Computed values

RPBE run on TiNbGa (P63/mmc), (11-20) surface, slab: large finished: adsorption energy of F by RPBE = -2.003 eV
RPBE run on (001)-oriented Hf5Sb9 surface (P4/n), slab: large finished: adsorption energy of F by RPBE = -0.832 eV